| compound | symmetry | functional | result |
|---|---|---|---|
| Sr2MnGe2OS6 | P-421m | r2SCAN | elastic constant (C11) 76.5 GPa; elastic constant (C12) 36.9 GPa; elastic constant (C13) 26.3 GPa; elastic constant (C33) 82.6 GPa; elastic constant (C44) 16.8 GPa; elastic constant (C66) 21.7 GPa |
| YPd$_4$Au$_3$ | Pmma | r2SCAN | elastic constant (C11) 238 GPa; elastic constant (C12) 115 GPa; elastic constant (C13) 112 GPa; elastic constant (C22) 176 GPa; elastic constant (C23) 128 GPa; elastic constant (C33) 193 GPa |
| K(IF$_5$)$_2$(HF$_2$) | I4/mcm | r2SCAN | elastic constant (C11) 25.8 GPa; elastic constant (C12) 14.7 GPa; elastic constant (C13) 16.8 GPa; elastic constant (C33) 36.3 GPa; elastic constant (C44) 8.0 GPa; elastic constant (C66) 7.2 GPa |
| lithium neodymium tetraphosphate | C2/c | r2SCAN | elastic constant (C44) 38.9 GPa; elastic constant (C55) 31.4 GPa; elastic constant (C66) 26.1 GPa; elastic constant (C15) 9.3 GPa; elastic constant (C25) 4.7 GPa; elastic constant (C35) 16.7 GPa |